Calculated properties

compound  symmetry  system  method  remark  result  measured
GaPtMnCr  #216  -  r²SCAN  -  wavelength (dip in reflectance) 390 nm; reflectance (dip in reflectance) 39 %  -
Mo$_{5}$Cr$_{2}$InO$_{12}$  #146  -  r2SCAN+U  -  density 6.42 g/cm³  -
Zn8Ge8Te8SO47  P1  -  PBE0  -  theoretical band gap with spin-orbit coupling 3.48 eV; density 6.08 g/cm³; energy above competing phases 105 meV/atom  -
RhBaSiO$_{6}$  #149  -  HSE12s  -  volume 13.4 Å³/atom  -
skutterudite Ir$_{2}$Sn$_{3}$Se$_{3}$  #148  600 K  r²SCAN  -  median free path (heat carriers) 81 nm; median speed (heat carriers) 2.4 km/s; median lifetime (heat carriers) 32 ps  -
Na$_{4}$MgFe$_{3}$P$_{4}$O$_{16}$  #2  -  r2SCAN+U  without LO-TO splitting  highest zone-center phonon 1124 cm-1  -
Ti$_{2}$N$_{2}$O  #69  -  PBEsol  doubtful: it relaxed to a cell whose proportions differ from the given one's by over 8%  static dielectric constant 32.8  -
GaCoFeRu  #216  -  HSE06  -  magnetic moment 1.22 μB/atom  -
Mg6InGa2  Immm  -  r²SCAN  -  electrons per atom (filled shells, Ga 4p) 3.4; band centre from the Fermi level (filled shells, Ga 4p) -2.83 eV  -
Rb2PdPtO4  Amm2  +2.4% biaxial strain in the (100) plane  r²SCAN  -  theoretical band gap 0.00 eV  -
Mn2Cu3Al  R-3m  -  r²SCAN  -  largest atomic moment 4.09 μB; magnetisation 0.00 T; size of the spin polarisation at Fermi level 0.00 %; lead of parallel spins over the best other order -205 meV per magnetic atom  Mn2Cu3Al (cubic, Fd-3m): ordered moment 4.5 μB (for Mn, 4.2 K)
CuPt$_{9}$Ti$_{2}$  #123  -  r²SCAN  -  theoretical band gap with spin-orbit coupling 0.00 eV  -